{"compound": "antiperovskite Mn₃PtN", "space_group": "Pm3̄m", "method": "DFT-r2SCAN", "principal component of the electric field gradient at the manganese site [×10²¹ V/m²]": -7.73, "electric field gradient asymmetry η at the manganese nucleus": 0.00, "magnitude of CQ(Mn) [MHz]": 61.7, "highest ν_NQR(Mn) [MHz]": 18.5, "principal component of the electric field gradient at the nitrogen site [×10²¹ V/m²]": -0.92, "electric field gradient asymmetry η at the nitrogen nucleus": 0.00}
{"compound": "tetragonal Ba2 Cd1 F2 Se2", "space_group": "P4̄m2", "method": "WC", "formation energy per atom [eV per atom]": -2.4}
{"compound": "monoclinic Ir1 Li4 O6 Pd1", "space_group": "C2", "method": "DFT-r2SCAN", "average volume per atom [Å³ per atom]": 9}
{"compound": "(NH4)2PbBiTe2F3", "space_group": "R3m", "method": "DFT-HSE06", "calculated energy gap [eV]": 1.8}
{"compound": "Rb6HBr3F2", "space_group": "C2/m", "method": "r2SCAN+rVV10", "formation energy per atom [eV per atom]": -2.0}
{"compound": "hexagonal Cl2 F1 La1", "space_group": "P6₃/mmc", "method": "r2SCAN+D3(BJ)", "softest optical mode frequency at q = 0 (negative if unstable) [cm^-1]": 21.26}
{"compound": "tetragonal Al5 Cu1 Ni2 Ti2", "space_group": "P4/mbm", "method": "DFT-r2SCAN", "worst-axis ρ0λ [×10⁻¹⁶ Ω m²]": 25.8}
{"compound": "HfSiO₄ with a Zr₃Hf metal gate", "method": "r2SCAN with HSE06 band edges", "remark": "a learned potential made the glass; doubtful", "Schottky barrier to the valence band [eV]": 4.803}
{"compound": "triclinic Br10 Ni1 Y6", "space_group": "P1̄", "method": "DFT (LDA)", "remark": "doubtful: it includes the strain energy of another functional's geometry", "formation energy per atom [eV per atom]": -1.9}
{"compound": "monoclinic Pb2 Se1 Sn2 Te3", "space_group": "Cm", "method": "PET-OMAD-S (machine-learned potential)", "average volume per atom [Å³ per atom]": 31}
{"compound": "Fm-3m Rh(111) on Fm-3m K2O(111)", "method": "r2SCAN+rVV10", "minimum interfacial distance [Å]": 3.12, "potential step due to the interface dipole [eV]": 3.19}
{"compound": "monoclinic Ca1 Ga1 Mn1 O5 Sr1", "space_group": "C2", "method": "r2SCAN+U", "average volume per atom [Å³ per atom]": 13}